We ran r²SCAN+rVV10 shifted to the HSE06 gap on LiPtH2F8 (P-1) and found that its long-wavelength limit of the optical refractive index n_∞ is 1.79, its high-frequency dielectric constant is 3.20, its optical birefringence (λ → ∞) is 0.315, its Δn(589 nm) is 1.601 and its threshold energy for direct absorption of 1 per micrometer is 1.88 eV.

We ran r²SCAN shifted to the HSE06 gap + spin-orbit coupling on Cd1 Cl1 Cs2 I3 (Immm) and found that its long-wavelength limit of the optical refractive index n_∞ is 1.89, its high-frequency dielectric constant is 3.57, its refractive index at 589 nm is 1.97, its optical birefringence (λ → ∞) is 0.085, its Δn(589 nm) is 0.119 and its Abbe number (ν_d) is 14.

We ran r²SCAN+rVV10 shifted to the HSE06 gap on Pb1 S6 Sr5 (C2/m) and found that its long-wavelength limit of the optical refractive index n_∞ is 2.24, its high-frequency dielectric constant is 5.01, its refractive index at 589 nm is 2.35, its optical birefringence (λ → ∞) is 0.001, its Δn(589 nm) is 0.001 and its Abbe number (ν_d) is 16.

When Np2 Rb3 Se6 Y1 (C2/m) is calculated with r²SCAN+rVV10 shifted to the HSE06 gap, the long-wavelength limit of the optical refractive index n_∞ is 2.32, the high-frequency dielectric constant is 5.37, the refractive index at 589 nm is 2.70, the optical birefringence (λ → ∞) is 0.277, the Δn(589 nm) is 0.744 and the threshold energy for direct absorption of 1 per micrometer is 1.94 eV.

We ran r²SCAN shifted to the HSE06 gap on Ba4 Li1 O12 Sb3 (Im-3m) and found that its long-wavelength limit of the optical refractive index n_∞ is 1.96, its high-frequency dielectric constant is 3.85, its refractive index at 589 nm is 2.00, its Abbe number (ν_d) is 34, its threshold energy for direct absorption of 1 per micrometer is 3.93 eV and its theoretical E_onset − E_g is 0.42 eV.

When Al4 O7 Sn1 (Pmn21) is calculated with r²SCAN shifted to the HSE06 gap, the long-wavelength limit of the optical refractive index n_∞ is 1.73, the high-frequency dielectric constant is 3.01, the refractive index at 589 nm is 1.77, the optical birefringence (λ → ∞) is 0.042, the Δn(589 nm) is 0.050 and the Abbe number (ν_d) is 32.

We ran r²SCAN+rVV10 shifted to the HSE06 gap on Na3AuTe2 (R-3c) and found that its long-wavelength limit of the optical refractive index n_∞ is 2.31, its high-frequency dielectric constant is 5.33, its refractive index at 589 nm is 2.51, its optical birefringence (λ → ∞) is 0.596, its Δn(589 nm) is 0.767 and its Abbe number (ν_d) is 8.3.

When Ba2 Bi6 O27 Sr1 Ta6 (Immm) is calculated with r²SCAN shifted to the HSE06 gap, the long-wavelength limit of the optical refractive index n_∞ is 2.25, the high-frequency dielectric constant is 5.06, the refractive index at 589 nm is 2.32, the optical birefringence (λ → ∞) is 0.051, the Δn(589 nm) is 0.055 and the Abbe number (ν_d) is 26.

We ran r²SCAN+rVV10 shifted to the HSE06 gap on Br3 Cs1 Zn1 (C2/m) and found that its long-wavelength limit of the optical refractive index n_∞ is 1.77, its high-frequency dielectric constant is 3.15, its refractive index at 589 nm is 1.81, its optical birefringence (λ → ∞) is 0.039, its Δn(589 nm) is 0.043 and its Abbe number (ν_d) is 34.

We ran r²SCAN+rVV10 shifted to the HSE06 gap on Au1 K1 Te2 (P4/mbm) and found that its long-wavelength limit of the optical refractive index n_∞ is 3.15, its high-frequency dielectric constant is 9.90, its refractive index at 589 nm is 4.17, its optical birefringence (λ → ∞) is 1.015, its Δn(589 nm) is 1.911 and its threshold energy for direct absorption of 1 per micrometer is 1.66 eV.

When Co1 O4 Sr2 (Cmce) is calculated with r²SCAN+U shifted to the HSE06 gap, the long-wavelength limit of the optical refractive index n_∞ is 2.59, the high-frequency dielectric constant is 6.70, the refractive index at 589 nm is 4.14, the optical birefringence (λ → ∞) is 0.246, the Δn(589 nm) is 1.925 and the threshold energy for direct absorption of 1 per micrometer is 1.96 eV.

We ran r²SCAN shifted to the HSE06 gap on O12 Os2 Y5 (C2/m) and found that its long-wavelength limit of the optical refractive index n_∞ is 2.29, its high-frequency dielectric constant is 5.26, its optical birefringence (λ → ∞) is 0.479, its Δn(589 nm) is 1.757, its threshold energy for direct absorption of 1 per micrometer is 1.81 eV and its theoretical E_onset − E_g is 0.39 eV.

When Fr2SnO3 (Cmcm) is calculated with r²SCAN shifted to the HSE06 gap, the long-wavelength limit of the optical refractive index n_∞ is 1.87, the high-frequency dielectric constant is 3.49, the refractive index at 589 nm is 1.91, the optical birefringence (λ → ∞) is 0.016, the Δn(589 nm) is 0.018 and the Abbe number (ν_d) is 30.

When Br4 K2 Zn1 (P21) is calculated with r²SCAN+rVV10 shifted to the HSE06 gap, the long-wavelength limit of the optical refractive index n_∞ is 1.72, the high-frequency dielectric constant is 2.95, the refractive index at 589 nm is 1.75, the optical birefringence (λ → ∞) is 0.010, the Δn(589 nm) is 0.010 and the Abbe number (ν_d) is 35.

We ran r²SCAN+rVV10 shifted to the HSE06 gap on Bi1 Fr2 I6 Na1 (Fm-3m) and found that its long-wavelength limit of the optical refractive index n_∞ is 2.11, its high-frequency dielectric constant is 4.47, its refractive index at 589 nm is 2.26, its Abbe number (ν_d) is 9.4, its threshold energy for direct absorption of 1 per micrometer is 3.28 eV and its theoretical E_onset − E_g is 0.28 eV.

We ran r²SCAN shifted to the HSE06 gap + spin-orbit coupling on ordered Sr0.2Ca0.8Te (I4/mmm) and found that its long-wavelength limit of the optical refractive index n_∞ is 2.41, its high-frequency dielectric constant is 5.82, its refractive index at 589 nm is 2.60, its optical birefringence (λ → ∞) is 0.002, its Δn(589 nm) is 0.002 and its threshold energy for direct absorption of 1 per micrometer is 3.05 eV.